| Crystal | Space group | Method | Net magnetic moment [μB/formula unit] |
|---|---|---|---|
| La2Mn2O3Te2 | I4/mmm | HSE06 hybrid DFT | 0.00 |